Computed values

With PET-MAD-S 1.6 (machine-learned potential), we obtain for a nanosheet of monoclinic Sb₃Se₄ (space group C2/m, monoclinic) (number of layers: 1) (remark: doubtful: it includes the strain energy of another functional's geometry) a formation energy of -0.13 eV/atom.